vdW-DF-C09 predicts that AsSeCl (P3m1) (+3% biaxial strain in the (0001) plane, other dimensions held) has a frequency of the lowest Γ-point optical mode (negative values denote imaginary frequencies) of 102.7 cm⁻¹.

r2SCAN+rVV10 predicts that 1L ZrNCl on a Bi(0001) electrode has a rigid work of separation of 0.218 J m⁻², an interfacial spacing of 3.433 angstrom, a contact work function of 4.148 eV and a sheet-induced vacuum level shift of 0.597 eV.